DFT results

Crystal; Space group; measured; Method; Result
14H-SiC; P3m1; "SiC (3C, F-43m): Debye temperature 1200 K (300 K); SiC (zincblende, F-43m): zone-centre LO phonon 962 cm⁻¹ (298 K)"; r2SCAN; "maximum phonon frequency 978 1/cm; highest zone-center longitudinal optical phonon frequency 978 1/cm; first moment of the normalized phonon density of states 602 1/cm; equivalent Debye temperature for the first phonon frequency moment 1156 K; widest phononic band gap 110 1/cm; vibrational zero-point energy 112.0 meV atom⁻¹"
SrLaPt2As2; P-3m1, trigonal; -; r2SCAN; "average QTAIM atomic volume of Sr 18.6 Å³; average QTAIM atomic volume of La 20.9 Å³; average QTAIM atomic volume of Pt 26.2 Å³; average QTAIM atomic volume of As 23.5 Å³"